Calculated properties

AlInS₃ [#194], under biaxial strain of -2% in the (10-10) plane by HSE06@PBE → theoretical E_g 2.22 eV
NiCO3 [R-3c] by r²SCAN+U (remark: without LO-TO splitting) → maximum zone-center phonon frequency (no LO-TO splitting) 1442 cm^-1
Ta₂LaO₅N [#4] by r²SCAN+SOC → energy separation of the spin-split valence bands 0.00 meV, CB spin splitting 0.00 meV, conduction-band spin-splitting coefficient α 0.07 eV Å
beta-Sr₂SiO₄ by r²SCAN → V_zz(Si) 1.19 ×10²¹ V/m², Si-site field-gradient asymmetry parameter 0.74
ZrHf₂Ce₃P₆ [#12] by r²SCAN → magnetisation μ_0M 0.12 T, Fermi-level spin polarization 44 %
Ru₂ScGe [#123] by r²SCAN → V_zz(Sc) -0.30 ×10²¹ V/m², Sc-site field-gradient asymmetry parameter 0.00, unsigned quadrupole coupling constant (QCC) of Sc 1.61 MHz, highest-frequency Sc NQR line 0.346 MHz, V_zz(Ru) -4.17 ×10²¹ V/m², Ru-site field-gradient asymmetry parameter 0.93
AgK₃Rb₂O₂Te [#25] by SCAN+rVV10 → E_form -1.16 eV atom⁻¹
Al₄SrO₇ [#15], F incorporated on the O sublattice, 4e Wyckoff site, (x, y, z) = (0, 0.47, 0.25) by r²SCAN with HSE06 band edges (remark: further charges may be stable) → (+/-) CTL above the VBM 5.10 eV, (+/-) CTL below the CBM 0.45 eV